Computed values

| crystal | symmetry | theory | result |
|---|---|---|---|
| HgSeSn | P3m1 | HSE06 hybrid DFT | conventional cell volume 89.75 Å³; number of formula units Z 1 |
| C2NbV | R-3m | DFT (PBE) | conventional cell volume (hexagonal axes, 24 atoms) 244.1 Å³ |
| O8Sn3V | Immm | HSE06 hybrid DFT | conventional cell volume (Z = 2) 274.2 Å³ |
| Li2ReN3 | Cmc21 | DFT (PBE) | conventional cell volume (24 atoms) 302.4 Å³ |
| cubic N4Si3 | - | PET-MAD-S 1.6 (machine-learned potential) | conventional cell volume 461.4 Å³; number of atoms in the cell 56; volume per atom 8.239 Å³ |
| AuSbSr2 | P4/mmm | vdW-DF3-opt2 | conventional cell volume (4 atoms) 118.8 Å³; volume per atom 29.70 Å³ |
| Al2BaSi2 | I4/mmm | DFT (PBE) | conventional cell volume (10 atoms) 225.8 Å³ |
| In2SbSe5 | P3m1 | r²SCAN+rVV10 | conventional cell volume 1297 Å³; number of formula units Z 6 |
| Ga2MgN4Pb | I-42m | r2SCAN meta-GGA | conventional cell volume 210.0 Å³; number of formula units Z 2 |
| O7Ru2Y2 | Fd-3m | r2SCAN meta-GGA | conventional cell volume (88 atoms) 1045 Å³ |
| CdSeSnTe | Amm2 | DFT-LDA | conventional cell volume 210.4 Å³; number of atoms in the cell 8 |
| AsPtSr | P6_3/mmc | MACE-MPA-0 (machine-learned potential) | conventional cell volume 143.9 Å³; number of formula units Z 2 |
| Na2NbTaTe4 | P-6m2 | r²SCAN+rVV10 | conventional cell volume 199.5 Å³; number of formula units Z 1 |
| Cu2GaInSe2Te2 | P1 | r²SCAN+D4 | conventional cell volume 204.4 Å³; number of formula units Z 1; volume per atom 25.54 Å³ |
| Al3AuCo | P3m1 | DFT-LDA | conventional cell volume 73.60 Å³; number of atoms in the cell 5; volume per atom 14.72 Å³ |
| In2NOY6 | Fm-3m | r2SCAN meta-GGA | conventional cell volume 878.8 Å³; number of atoms in the cell 40 |
| Ta2PtSe2S4 | C2/m | r²SCAN+rVV10 | conventional cell volume (Z = 2) 366.5 Å³ |
| BBiCaS4 | C2/m | PET-OMat-S+D3(BJ) (machine-learned potential) | conventional cell volume 616.8 Å³; number of atoms in the cell 28 |
| Cd2H4KMnO8 | P-1 | r2SCAN meta-GGA | conventional cell volume (32 atoms) 412.8 Å³; volume per atom 12.90 Å³ |
| F6HNaTi | C2/c | HSEsol | conventional cell volume 590.0 Å³; number of atoms in the cell 36; volume per atom 16.39 Å³ |
| Al3GaN3P | Amm2 | HSE06 hybrid DFT | conventional cell volume (Z = 2) 203.7 Å³; volume per atom 12.73 Å³ |
| BaGa3Pd2 | P6/mmm | r2SCAN meta-GGA | conventional cell volume (6 atoms) 118.9 Å³ |
| CaHI | P4/nmm | r²SCAN+rVV10 | conventional cell volume (Z = 2) 140.5 Å³ |
| SrPd2Si2 | I4/mmm | r2SCAN meta-GGA | conventional cell volume 185.1 Å³; number of atoms in the cell 10 |